Calculated properties

r2SCAN run on Y2PtSn4 (Amm2) finished: N(E_F) with SOC = 0.29 per eV per atom
r2SCAN run on Hf2GaAl3 (R-3m) finished: N(E_F) with SOC = 0.24 per eV per atom
r2SCAN+U run on CrReO4 (C2/m) finished: N(E_F) with SOC = 0.08 per eV per atom
r2SCAN run on HfNi4Ru (F-43m) finished: N(E_F) with SOC = 1.26 per eV per atom, spin-orbit-corrected cohesive energy E_coh = 5.34 eV per atom
r2SCAN run on Ca3LaAu4 (Im-3m) finished: N(E_F) with SOC = 0.58 per eV per atom
r2SCAN+rVV10 run on K4Pu3ZrTe8 (R-3m) finished: N(E_F) with SOC = 0.56 per eV per atom
r2SCAN run on Fe2Ni6Ir (C2/m) finished: N(E_F) with SOC = 0.80 per eV per atom, spin-orbit-corrected cohesive energy E_coh = 4.84 eV per atom
r2SCAN+rVV10 run on Ba3Pd2Bi4 (C2/m) finished: N(E_F) with SOC = 0.16 per eV per atom
r2SCAN run on La2Pt (Pnma) finished: N(E_F) with SOC = 0.98 per eV per atom, spin-orbit-corrected cohesive energy E_coh = 5.17 eV per atom
r2SCAN run on Ru4Ir5Zn (P4/mmm) finished: N(E_F) with SOC = 0.79 per eV per atom, spin-orbit-corrected cohesive energy E_coh = 5.85 eV per atom
r2SCAN+rVV10 run on U3Bi4 (I-43d) finished: N(E_F) with SOC = 0.82 per eV per atom
r2SCAN run on MgAu2Al3 (Pmc2_1) finished: N(E_F) with SOC = 0.26 per eV per atom